First-principles data

crystal & space group & case & theory & remark & result \\
\hline
CaF$_{2}$ (110) [Fm$\bar{3}$m] on a KO (110) [Cmce] substrate & - & - & r2SCAN+rVV10 with HSE06 band edges & - & valence offset (film less substrate) -4.72 eV; conduction offset (film less substrate) 0.538 eV \\
La$_{12}$Co$_{6}$Si & Im$\bar{3}$ & - & r²SCAN & - & magnetic moment 0.04 μB/atom \\
BiGa$_{2}$Se$_{4}$ & P4/nnc & at T = 600 K & r2SCAN+rVV10 & - & lattice thermal conductivity (a) 1.1 W/(m K); lattice thermal conductivity (b) 1.1 W/(m K); lattice thermal conductivity (c) 2.4 W/(m K) \\
Na$_{3}$BiSe$_{4}$ & I$\bar{4}$2m & - & PBEsol & - & elastic constant C44 3.84 GPa \\
BaCF & C2/m & - & r²SCAN & - & formation energy -2.13 eV/atom \\
Ba$_{2}$Sn$_{3}$Ge & Pmm2 & - & r²SCAN & - & theoretical band gap with spin-orbit coupling 0.00 eV \\
BaSbO$_{2}$Cl & Cmcm & V$_\text{Ba}$ defect, at the defect's most favorable μ limit & r2SCAN with HSE06 band edges & further charges may be stable & formation energy with Fermi level at valence band top (charge 0) 3.42 eV; formation energy with Fermi level at valence band top (charge -1) 3.60 eV; formation energy with Fermi level at valence band top (charge -2) 4.83 eV \\
Cu$_{2}$ZnGeSe$_{2}$S$_{2}$ & Pmn2$_{1}$ & - & r²SCAN & - & electron mass (along a) 0.13 m_e; electron mass (along c) 0.14 m_e; electron mass (along b) 0.18 m_e \\